Simulation summary

formula	symmetry	theory	volume [Å³ per atom]
ZrNb	No. 221	r²SCAN	20.7
Zr3V	No. 225	GGA-PBEsol	19.9